Simulation summary

With CHGNet 0.3.0 (machine-learned potential), we obtain for Cu2GaMnSe4 (Ama2) (remark: not the ground state) a configurational energy (I-42m ordering taken as zero) of 6.528 meV atom⁻¹.
With r2SCAN meta-GGA, we obtain for Cu2HgGeS4 (C2) a configurational energy (I-42m ordering taken as zero) of 16.84 meV atom⁻¹.